compound, symmetry, method, result
CuNiSb, P4/nmm, AM05, unit cell volume 89.90 Å³; number of atoms in the cell 6
YbAgGe, P-62m, PBEsol, volume of the unit cell (Z = 3) 179.0 Å³
HfSSe, C2/m, r2SCAN+D3(BJ), unit cell volume 284.6 Å³; number of atoms in the cell 12
TaSiC2, P3m1, PBEsol, unit cell volume (Z = 3) 140.8 Å³